First-principles data

CrAgP<sub>2</sub>Se<sub>6</sub> (No. 5) | r²SCAN+rVV10 | closest P–Se contact distance 2.20 Å | closest Cr–Se contact distance 2.56 Å | closest Ag–Se contact distance 2.83 Å